First-principles data

Within TM, Rb₂GeF₄Br₂ in I4/mmm is found to have a unit cell volume (18 atoms) of 436.8 Å³ and a volume per atom of 24.27 Å³.

Within DFT (PBEsol), the yttrium indium bismuth carbide Y₆InBiC₂ in Fm3̄m is found to have a unit cell volume (Z = 4) of 915.6 Å³.

the barium lanthanum titanium nitride BaLaTiN₃ in C2/c was studied in DFT (r2SCAN), where its unit cell volume (Z = 8) equals 844.3 Å³ and its volume per atom equals 17.59 Å³.

HgIn₄As₄Se in R3m was studied in DFT (r2SCAN), where its unit cell volume (hexagonal axes) equals 862.4 Å³ and its number of formula units Z equals 3.

PtAu in P-6m2 was studied in DFT (PBEsol), where its unit cell volume (Z = 1) equals 31.97 Å³.

the scandium titanium cobalt silicide ScTiCo₂Si₂ in P2₁/m was studied in DFT (r2SCAN), where its unit cell volume (Z = 4) equals 330.0 Å³.

Within hybrid DFT (HSE06), Lu₂BiOF₇ in Cm is found to have a unit cell volume of 316.1 Å³ and a number of atoms in the cell of 22.

V₆CSb in R3̄ was studied in DFT (r2SCAN), where its unit cell volume (hexagonal axes, 24 atoms) equals 318.8 Å³ and its volume per atom equals 13.28 Å³.

Within DFT (PBE), NdTeI in R-3m is found to have a unit cell volume (hexagonal axes) of 801.0 Å³ and a number of atoms in the cell of 18.

Within HSEsol, D022 VPt3 in I4/mmm is found to have a unit cell volume of 115.5 Å³ and a number of formula units Z of 2.

Within DFT (PBEsol), NbNiCuAl in F-43m is found to have a unit cell volume (Z = 4) of 213.9 Å³ and a volume per atom of 13.37 Å³.

Within hybrid DFT (HSE06), Hf₃V₃C₂N₄ in P3m1 is found to have a unit cell volume of 122.9 Å³, a number of atoms in the cell of 12 and a volume per atom of 10.24 Å³.

Within vdW-DF2, intermetallic NiCu₃Al₃ in R3m is found to have a unit cell volume (hexagonal axes) of 299.8 Å³ and a number of formula units Z of 3.

ordered Sn₀.₂₅Ge₀.₇₅Se in Pm was studied in r²SCAN+rVV10, where its unit cell volume equals 196.3 Å³, its number of atoms in the cell equals 8 and its volume per atom equals 24.54 Å³.

Within DFT (r2SCAN), Tb₂RuOsP₂O₂ in P4̄m2 is found to have a unit cell volume (8 atoms) of 125.8 Å³.

the cobalt boride Co₅B₂ in Cmmm was studied in DFT (PBEsol), where its unit cell volume (14 atoms) equals 123.0 Å³.

the calcium platinum copper germanide CaPtCuGe₂ in I4̄m2 was studied in DFT (LDA), where its unit cell volume (Z = 2) equals 174.8 Å³.

B20 PtAl in P2₁3 was studied in DFT (PBEsol), where its unit cell volume (8 atoms) equals 115.4 Å³ and its volume per atom equals 14.42 Å³.

Within DFT (r2SCAN), ZnHg₅S₂Te₄ in P3m1 is found to have a unit cell volume of 372.3 Å³ and a number of formula units Z of 1.

intermetallic CaZrAl₈ in C2/m was studied in DFT (r2SCAN), where its unit cell volume equals 387.8 Å³, its number of formula units Z equals 2 and its volume per atom equals 19.39 Å³.

Within SCAN, InBNP in P3m1 is found to have a unit cell volume (Z = 1) of 55.14 Å³ and a volume per atom of 13.78 Å³.

intermetallic Ba₅Ca₄ in I4/mmm was studied in DFT (r2SCAN), where its unit cell volume equals 994.9 Å³, its number of formula units Z equals 2 and its volume per atom equals 55.27 Å³.

Within rev-vdW-DF2, ZnGa2GeO6 in P-6m2 is found to have a unit cell volume of 110.4 Å³ and a number of atoms in the cell of 10.

ordered RhAl₀.₆₂₅Ga₀.₃₇₅ in R3 was studied in PET-OMAD-S+D3(BJ) (machine-learned potential), where its unit cell volume (hexagonal axes, 48 atoms) equals 634.8 Å³.

face-centered cubic palladium was studied in r²SCAN+rVV10, where its unit cell volume (4 atoms) equals 59.21 Å³.

Within Tersoff (force field), wurtzite GaAs in P63mc is found to have a unit cell volume (Z = 2) of 90.31 Å³ and a volume per atom of 22.58 Å³.

Ca₂Mn₂SbAs₃ in Imm2 was studied in r²SCAN+rVV10, where its unit cell volume equals 351.4 Å³ and its number of formula units Z equals 2.

Within DFT (r2SCAN), the lead tin sulfide PbSnS₂ in Pmc2₁ is found to have a unit cell volume (8 atoms) of 208.6 Å³ and a volume per atom of 26.08 Å³.

orthorhombic lanthanum yttriate was studied in hybrid DFT (HSE06), where its unit cell volume (20 atoms) equals 303.6 Å³.

Within PET-OMat-S (machine-learned potential), Ni4SiHf3 in Pm is found to have a unit cell volume of 120.1 Å³, a number of formula units Z of 1 and a volume per atom of 15.01 Å³.

Within optB88-vdW, intermetallic PdAuAgIn in P4₂/mmc is found to have a unit cell volume of 145.8 Å³, a number of atoms in the cell of 8 and a volume per atom of 18.22 Å³.

Within DFT (r2SCAN), the potassium zinc phosphide K₂Zn₅P₄ in Cmcm is found to have a unit cell volume of 857.1 Å³ and a number of atoms in the cell of 44.